First-principles data

We ran r²SCAN+D3(BJ) on a Sn dopant on a Ta site in 1T-tantalum(IV) sulfide (1 in every 18 substituted) and found that its substitutional energy is 2.58 eV. We ran r²SCAN+D3(BJ)-ATM on a Sb dopant on a P site (next to 3 Mo and 3 W) in TaW2MoP4 (No. 156) (1 in every 16 substituted) and found that its substitutional energy is 3.00 eV. When a Ge dopant on a Pb site (site 1 of 3) in ordered PbSnSe0.75Te1.25 (No. 8) (1 in every 8 substituted) is calculated with r2SCAN meta-GGA, the substitutional energy is 1.05 eV. We ran r²SCAN+SOC on a Pt dopant on a Cu site in Nb3Mo3CuAl (No. 146) (1 in every 4 substituted) (remark: doubtful: it includes the strain energy of another functional's geometry) and found that its substitutional energy is -1.99 eV. We ran SevenNet-0 (machine-learned potential) on a Ga dopant on an In site (next to 3 Pd, 2 Pt and 6 Ti) in Ti2PtPdIn2 (No. 187) (1 in every 12 substituted) and found that its substitutional energy is -0.64 eV. We ran PET-OMAD-S (machine-learned potential) on a Si dopant on an In site (next to 1 As and 5 Sb) in In7As3Sb4 (No. 12) (1 in every 21 substituted) and found that its substitutional energy is 0.51 eV. We ran PET-OMAD-S (machine-learned potential) on an In dopant on a Si site in PtPdSi (No. 129) (1 in every 8 substituted) and found that its substitutional energy is 0.79 eV. When a Cs dopant on a K site in KLa2TaO6 (No. 146) (1 in every 4 substituted) is calculated with HSE06 hybrid DFT, the substitutional energy is 0.76 eV. We ran r²SCAN+D3(BJ) on an As dopant on an O site (site 1 of 2) in tritin tetraoxide (No. 14) (1 in every 16 substituted) and found that its substitutional energy is 5.47 eV. We ran GGA-PBEsol on a Te dopant on a Se site in La3BiSe2 (No. 164) (1 in every 8 substituted) and found that its substitutional energy is 0.88 eV. We ran r2SCAN meta-GGA on a Ta dopant on an Y site in Y2Al3Si2 (No. 12) (1 in every 8 substituted) and found that its substitutional energy is 2.06 eV. We ran PET-OMAD-S (machine-learned potential) on a Nb dopant on a Sc site in CaScTiPt2 (No. 119) (1 in every 5 substituted) and found that its substitutional energy is 1.30 eV. We ran GGA-PBEsol on a Ge dopant on a Fe site in FePt2Ni (No. 123) (1 in every 8 substituted) and found that its substitutional energy is -0.54 eV. We ran r²SCAN+D3(BJ) on a Te dopant on a S site (next to 3 Ga) in ordered Ga0.875Al0.125Se0.75S0.25 (No. 156) (1 in every 6 substituted) and found that its substitutional energy is 0.81 eV. When a Cl dopant on a Se site (next to 6 Pb) in PbSnSe2 (No. 166) (1 in every 16 substituted) is calculated with DFT-LDA, the substitutional energy is -0.38 eV. We ran BEEF-vdW on a Pt dopant on a Ni site (site 1 of 2) in Zr2Ni2P3 (No. 2) (1 in every 8 substituted) (remark: doubtful: it includes the strain energy of another functional's geometry) and found that its substitutional energy is 0.49 eV. We ran HSE06 hybrid DFT on a Ti dopant on a Zr site in Zr2AgSe4 (No. 141) (1 in every 8 substituted) and found that its substitutional energy is 0.20 eV. We ran BEEF-vdW on an Al dopant on a Si site (11-fold site) in dinickel silicide (No. 189) (1 in every 9 substituted) (remark: doubtful: it includes the strain energy of another functional's geometry) and found that its substitutional energy is 0.19 eV. We ran SOGGA on a S dopant on a Se site (site 3 of 3) in WSe6ICl6 (No. 2) (1 in every 12 substituted) (remark: doubtful: it includes the strain energy of another functional's geometry) and found that its substitutional energy is -0.01 eV. When S substituting for As in Fr3Cu3As2 (R-3m) (1 in 8) is calculated with PET-MAD-S 1.6 (machine-learned potential), the substitutional energy is -0.94 eV. When a F dopant on an O site (site 2 of 10) in ordered Ta0.5Nb1.5O5 (No. 1) (1 in every 20 substituted) is calculated with GGA-PBEsol (remark: doubtful: it relaxed to a cell whose proportions differ from the given one's by over 8%), the substitutional energy is -0.78 eV. We ran HSE06 hybrid DFT on a Ca dopant on a Nb site (12-fold site) in Nb5Se4 (No. 87) (1 in every 15 substituted) and found that its substitutional energy is 1.76 eV. We ran DFT-LDA on a Sn dopant on a Pt site in L12 Pt3In (No. 221) (1 in every 24 substituted) (remark: doubtful: it includes the strain energy of another functional's geometry) and found that its substitutional energy is -0.55 eV. When a Ti dopant on a Co site in L21 Co2FeAl (1 in every 16 substituted) is calculated with MACE-MPA-0 (machine-learned potential), the substitutional energy is 0.79 eV. When a Ta dopant on a Zr site (12-fold site) in ordered Zr0.75Ti0.25Rh (No. 123) (1 in every 12 substituted) is calculated with r²SCAN+SOC (remark: doubtful: it includes the strain energy of another functional's geometry), the substitutional energy is 0.82 eV. We ran MACE-MPA-0 (machine-learned potential) on an As dopant on a S site (next to 2 S) in NaTlS3 (No. 8) (1 in every 18 substituted) and found that its substitutional energy is -0.09 eV. We ran GGA-PBEsol on Li substituting for Au in CaAuGa6 (P4/mmm) (1 in 4) and found that its substitutional energy is 0.65 eV. When a Cu dopant on a W site (4-fold site) in lanthanum(III) tungstate (No. 15) (1 in every 6 substituted) is calculated with HSE06 hybrid DFT (remark: doubtful), the substitutional energy is 11.65 eV. We ran PET-OMAD-S (machine-learned potential) on a Sr dopant on a Ba site (next to 4 Ag and 3 Cu) in Ba2AgCu (No. 26) (1 in every 16 substituted) and found that its substitutional energy is -0.13 eV. We ran GGA-PBEsol on a Li dopant on a Ti site in antiferrodistortive strontium titanium oxide (1 in every 8 substituted) (remark: doubtful) and found that its substitutional energy is 9.84 eV. We ran r2SCAN meta-GGA on a P dopant on an As site (next to 2 Si) in Ba3Si2As4 (No. 15) (1 in every 16 substituted) and found that its substitutional energy is -0.03 eV. We ran r²SCAN+SOC on an In dopant on a Ga site in RhCoZnGa (No. 216) (1 in every 8 substituted) and found that its substitutional energy is 0.97 eV.